Task: estimate the r2SCAN result for Hf2La2O7 pyrochlore (remark: the highest of several).
Answer: νLO(Γ) 646 cm⁻¹